* Hf2ZrRu5B2 (space group P4/mbm): r2SCAN ρλ along the worst axis 18.7 ×10⁻¹⁶ Ω m²
* LaPt3Ga2 (space group P6/mmm): r2SCAN ρλ along the worst axis 25.5 ×10⁻¹⁶ Ω m²
* Ca4BiAsN (space group I4mm): r2SCAN+rVV10 ρλ along the worst axis 48.7 ×10⁻¹⁶ Ω m²
* Mg2ZrNi (space group P4mm): r2SCAN ρλ along the worst axis 14.3 ×10⁻¹⁶ Ω m², charge-current spin polarization Pj -6 %
* Sc2PdPt3Si4 (space group P-4m2): r2SCAN ρλ along the worst axis 15.5 ×10⁻¹⁶ Ω m²
* LiNiUSe3 (space group P21/m): r2SCAN ρλ along the worst axis 427 ×10⁻¹⁶ Ω m², charge-current spin polarization Pj 56 %
* Sr2MgIn8 (space group P4/mmm): r2SCAN ρλ along the worst axis 15.9 ×10⁻¹⁶ Ω m²
* Ba3Ge2Bi3 (space group C2/m): r2SCAN+rVV10 ρλ along the worst axis 36.0 ×10⁻¹⁶ Ω m²
* Y4CuZn3 (space group P4/mmm): r2SCAN ρλ along the worst axis 16.7 ×10⁻¹⁶ Ω m²
* BaPtIn3 (space group P4/nmm): r2SCAN ρλ along the worst axis 40.3 ×10⁻¹⁶ Ω m²
* Pd6Au3In (space group P21/m): r2SCAN ρλ along the worst axis 15.9 ×10⁻¹⁶ Ω m²
* Y4Rh3Ag (space group P4/mmm): r2SCAN ρλ along the worst axis 18.6 ×10⁻¹⁶ Ω m²
* CaLa2Ir9 (space group R-3m): r2SCAN ρλ along the worst axis 18.2 ×10⁻¹⁶ Ω m²
* YMg4Pt (space group Pmma): r2SCAN ρλ along the worst axis 30.5 ×10⁻¹⁶ Ω m²
* CoInAs (space group Pmn21): r2SCAN ρλ along the worst axis 55.0 ×10⁻¹⁶ Ω m²
* Mg4FeRh5 (space group P4/mmm): r2SCAN ρλ along the worst axis 23.2 ×10⁻¹⁶ Ω m², charge-current spin polarization Pj 12 %